Calculated properties

RhS4 (P2_1/c, monoclinic) | r²SCAN+rVV10 (remark: metallic, and in good metals electrons carry most of the heat) | bulk over shear modulus 2.35 | longitudinal sound speed 3.91 km/s | transverse sound speed 2.04 km/s | mean sound speed 2.28 km/s | Debye temperature 254 K | minimum lattice thermal conductivity 0.62 W/(m K)